Calculated properties

## Sc2PtSi3 (space group Amm2)
r2SCAN results
net moment: 0.00 μB/formula unit

## W7NbRh16O48 (space group Fmmm)
r2SCAN results
net magnetic moment: 0.00 μB per formula unit

## InSc8S4 (space group I4/m)
r2SCAN results
total magnetic moment: 0.00 μB/formula unit

## MnP-type MoAs (space group Pnma)
r2SCAN+rVV10 results
net moment: 0.00 μB per formula unit

## Fe3Cu (space group Cmmm)
r2SCAN results
total spin moment per formula unit: 8.09 μB

## BeRbBr3 (space group C2/m)
r2SCAN+rVV10 results
magnetic moment: 0.00 μB per formula unit

## Al6Pd3Fe2Li (space group C2/m)
r2SCAN results
total spin moment: 0.00 μB/formula unit

## minrecordite CaZnC2O6
r2SCAN results
total magnetic moment: 0.00 μB/formula unit

## Bi3Mg4 (space group I-43d)
r2SCAN+rVV10 results
total spin moment per formula unit: 0.00 μB

## Mg(BF4)F (space group C2/c)
r2SCAN+rVV10 results
net magnetic moment: 0.00 μB per formula unit

## La3SbSe2 (space group Immm)
r2SCAN+rVV10 results
total spin moment: 0.00 μB per formula unit

## Cd2SeS2I2 (space group Amm2)
HSE06 results
net magnetic moment: 0.00 μB per formula unit

## Pb4B5P5O24 (space group R3)
r2SCAN results
total magnetic moment: 0.00 μB per formula unit

## PdFe3N (space group Pm-3m)
LDA results
magnetic moment: 7.24 μB/formula unit

## CuCaSrLi2PN4 (space group P2_1)
HSE06 results
total spin moment per formula unit: 0.00 μB

## Pb2Ba3Cl10 (space group Pnma)
r2SCAN+rVV10 results
net magnetic moment: 0.00 μB per formula unit

## Mn3MoB4 (space group Pm)
r2SCAN results
total spin moment per formula unit: 7.25 μB

## W3N4 (space group I-43d)
HSE06 results
total magnetic moment: 0.00 μB per formula unit

## VTi3O6 (space group Pm)
PBE results
net magnetic moment per formula unit: 0.21 μB

## Mn2MgB2 (space group I4/mmm)
LDA results
remark: another spin order may be lower
total spin moment: 0.75 μB per formula unit

## Ir2O3 (space group Ia-3)
r2SCAN results
net magnetic moment: 0.00 μB per formula unit

## In3P2O8 (space group I-43d)
r2SCAN results
net magnetic moment: 0.00 μB/formula unit

## WHfN (space group P4/nmm)
r2SCAN results
net moment per formula unit: 0.00 μB

## Zr5Te4 (space group I4/m)
r2SCAN+rVV10 results
net magnetic moment: 0.00 μB per formula unit